Simulation summary

With PET-OMat-S+D3(BJ) (machine-learned potential), we obtain for TiS2 [I-42d] a cell volume V (12 atoms) of 280.9 Å³. With r2SCAN0+SOC, we obtain for NaIF6 [R-3] a unit cell volume (hexagonal axes, Z = 3) of 390.8 Å³. Calculations on Au₇Pd₂Na₁₁ [C2/m] with r²SCAN yield a unit-cell volume (Z = 2) of 842.0 Å³. With r2SCAN+rVV10, we obtain for HfInSbS₅ [Pnma] a cell volume of 783.0 Å³ and a number of formula units Z of 4. With Stillinger-Weber (force field), we obtain for ordered HgSe₀.₇₅Te₀.₂₅ [R3m] a volume of the conventional unit cell (hexagonal axes, 24 atoms) of 707.1 Å³. Calculations on Pt₃Ta₂ [Immm] with r²SCAN yield a unit-cell volume (10 atoms) of 160.6 Å³. Calculations on NiNb₂P [P2₁/m] with r²SCAN yield a volume of the conventional unit cell of 115.6 Å³, a number of formula units Z of 2 and a volume per atom of 14.45 Å³. With HSE06, we obtain for NiAs-type BaO [P63/mmc] a cell volume of 81.64 Å³ and a number of formula units Z of 2. Calculations on NiAgPBr [R3m] with PET-OMat-S (machine-learned potential) yield a cell volume V (hexagonal axes, 12 atoms) of 226.9 Å³. With r²SCAN, we obtain for In₅AlN₆ [R3] a unit cell volume (hexagonal axes, 36 atoms) of 526.1 Å³. With r²SCAN, we obtain for Rh₂Ni₄Ac₃B₆C₃ [I4/mmm] a unit cell volume of 458.6 Å³ and a number of atoms in the cell of 36. With SCAN, we obtain for HfAl2Si [Cmcm] a cell volume (Z = 4) of 258.9 Å³ and a volume per atom of 16.18 Å³. With HSE06, we obtain for Sr2CuZn [R3m] a volume of the conventional unit cell (hexagonal axes) of 407.3 Å³ and a number of formula units Z of 3. Calculations on Hg4ZnSe5 [I-4m2] with GGA-PBE yield a unit cell volume of 585.2 Å³, a number of atoms in the cell of 20 and a volume per atom of 29.26 Å³. Calculations on Hf₂ZnSrO₆ [R3̄] with r²SCAN yield a unit cell volume (hexagonal axes, Z = 6) of 786.0 Å³. With PET-OMat-S (machine-learned potential), we obtain for CuNiTi₂ [P4/nmm] a cell volume V of 111.4 Å³ and a number of atoms in the cell of 8.